According to r²SCAN0, orthorhombic perovskite SrSnO3 (Pnma) has a volume of the unit cell (20 atoms) of 259.2 Å³ and a volume per atom of 12.96 Å³.